r²SCAN gives BaBiO2I in I4mm a cell volume of 247.6 Å³ and a number of formula units Z of 2.
r²SCAN gives YScZnAg in P4mm a cell volume (Z = 1) of 84.53 Å³.
r2SCAN+rVV10 gives C19H10O3 in P-1 a cell volume (64 atoms) of 598.4 Å³.
HSE06 gives CuAlF5 in Immm a cell volume of 161.3 Å³ and a number of formula units Z of 2.
PBEsol gives ordered Zr0.5Ti0.5Ge in Pmmn a cell volume of 137.7 Å³ and a number of atoms in the cell of 8.
PET-OMAD-S (machine-learned potential) gives wurtzite InSb a cell volume (4 atoms) of 138.4 Å³.
PET-OMAD-S (machine-learned potential) predicts that NbWO5 in I4mm has a cell volume (14 atoms) of 256.3 Å³.
PBEsol predicts that Ti5Al11 in P4mm has a cell volume (16 atoms) of 248.1 Å³.
r²SCAN predicts that MgCdS2 in Pm has a cell volume of 206.4 Å³ and a number of formula units Z of 2.
LDA predicts that L10 PdZn in P4/mmm has a cell volume (2 atoms) of 26.34 Å³.
PBE gives TlAgSe2 in P-31m a cell volume (24 atoms) of 705.4 Å³.
r²SCAN gives Ca8Pd2Ga in Cm a cell volume of 680.2 Å³ and a number of atoms in the cell of 22.